MgZn3Te4 (I-42m) was studied in r2SCAN with the gap of HSE06, with independent particles, where its 633 nm k value of the film equals 0.00 and its film n at 633 nm equals 2.80.